Compound & Symmetry & Case & Theory & Result \\
\hline
YIn3S6 & P21/m & vacant Y site (Va_Y) & DFT-HSE06 & transition level ε(-/3-) measured from the VBM 1.37 eV; transition level ε(-/3-) measured down from the CBM 0.60 eV \\
La2Mg4NiCu & Amm2 & - & DFT-r2SCAN & Drude plasma frequency in the a direction 2.7 eV; plasma energy ħω_p in the b direction 3.7 eV; Drude plasma energy ħω_p in the c direction 2.3 eV \\
LiTlPo & P4/nmm & - & r²SCAN+rVV10 & E_above_hull 8 meV atom⁻¹; cohesive energy 2.74 eV per atom; ρ 7.82 g/cc; formation energy per atom including spin-orbit coupling -0.512 eV per atom \\
BaSrYSbO6 & F-43m & - & r²SCAN+SOC & spin-orbit split-off energy 0.018 eV; valence-band spin splitting 0.00 meV; conduction-band spin splitting 0.00 meV \\
Ag2AlSbS4 & P1 & - & DFT-r2SCAN & centre wavenumber of the strongest Raman band 265 cm⁻¹; area percentage of the strongest Raman peak 13; scattering efficiency of the strongest Raman line 1900 ×10⁻⁹ per cm per sr; total Raman scattering efficiency 14000 ×10⁻⁹ per cm per sr; average ion-clamped dielectric constant 7.44 \\
ScNiZn4 & C2/m & - & DFT-r2SCAN & ε1 at 633 nm -8.2; imaginary part of the dielectric function at 633 nm 19 \\
Mn6Ni16Si7 G-phase & - & - & DFT-r2SCAN & free-carrier plasma energy without interband screening 1.90 eV; −ε1/ε2 at 633 nm 0.08; αs (opaque sample) 41 %; VLT (10 nm film) 23 %; ⟨ε2^inter⟩ (800–2500 nm) 40 \\
MgPb2SnTe4 & P2/m & - & DFT-HSE06 & theoretical Eg (direct) 0.718 eV; directional harmonic mean hole mass ⟨1/mh*⟩⁻¹ 0.072 m_e \\